crystal  symmetry  method  remark  result
Eu2(CN2)F2  P-3m1  r2SCAN  -  E_hull 13 meV/atom; cohesive energy (E_coh) 5.62 eV/atom; theoretical density 5.48 g/cm3
Sr5Mo2P7  P-1  r²SCAN+rVV10  -  E_hull 99 meV/atom; cohesive energy (E_coh) 4.33 eV/atom; theoretical density 3.77 g/cm3
Sr3Y2PuN6  C2/m  r2SCAN  -  E_hull 8 meV/atom; cohesive energy (E_coh) 5.14 eV/atom; theoretical density 6.63 g/cm3; E_form (SOC) -1.377 eV/atom
Suzuki-type Li6MgBr8  -  r2SCAN  -  E_hull 4 meV/atom; cohesive energy (E_coh) 3.19 eV/atom; theoretical density 3.54 g/cm3
LiMn2SnO6  P1  r²SCAN+U  -  E_hull 106 meV/atom; theoretical density 5.35 g/cm3; E_form (SOC) -1.934 eV/atom
GeSbCl  P2/m  r²SCAN+rVV10  -  E_hull 64 meV/atom; cohesive energy (E_coh) 3.15 eV/atom; theoretical density 4.24 g/cm3; E_form (SOC) -0.423 eV/atom
Na2InUBr8  P2/m  r²SCAN+U  -  E_hull 49 meV/atom; theoretical density 4.39 g/cm3
Cs3TlCe2Te6  C2/m  r²SCAN+rVV10  -  E_hull 65 meV/atom; cohesive energy (E_coh) 3.66 eV/atom; theoretical density 5.48 g/cm3; E_form (SOC) -1.286 eV/atom
Cs3Ho3PuS8  R-3m  r²SCAN+rVV10  4f levels left out  E_hull 7 meV/atom; theoretical density 5.15 g/cm3; M_tot (excl. 4f) 4 μB per formula unit
YbCmSe3  Cmcm  r²SCAN+rVV10  Two compounds that might be among its lowest competing phases, Yb11Cm4Se22 (structure by analogy, space group C2/m, with 37 atoms in its primitive cell) and Yb3CmSe6 (structure by analogy, space group P2_1/m, with 20 atoms in its primitive cell), went uncalculated, so the energy above the hull may be too low; One structure of this formula that might lie lower, YbCmSe3 (structure by analogy, space group P2_1/m, with 20 atoms in its primitive cell), went uncalculated, so the energy above the hull may be too low  E_hull 43 meV/atom
ScAlPo3  Ama2  r²SCAN+rVV10  -  E_hull 26 meV/atom; cohesive energy (E_coh) 3.73 eV/atom; theoretical density 6.51 g/cm3; E_form (SOC) -0.552 eV/atom
TlPuO3  Fd-3m  r²SCAN+U  -  E_hull 162 meV/atom; theoretical density 9.19 g/cm3
PbNpIrO6  P-31c  r2SCAN  -  E_hull 107 meV/atom; cohesive energy (E_coh) 5.37 eV/atom; theoretical density 8.97 g/cm3; E_form (SOC) -1.881 eV/atom
Mg3Mn5O4(BO3)4  P1  r²SCAN+U  -  E_hull 0.0 meV/atom; theoretical density 3.88 g/cm3
Ba2Ir  C2/m  r²SCAN+rVV10  -  E_hull 84 meV/atom; cohesive energy (E_coh) 4.16 eV/atom; theoretical density 6.50 g/cm3; E_form (SOC) -0.120 eV/atom
Fr3EuF6  R-3m  r2SCAN  -  E_hull 0.0 meV/atom; theoretical density 5.70 g/cm3; E_form (SOC) -3.295 eV/atom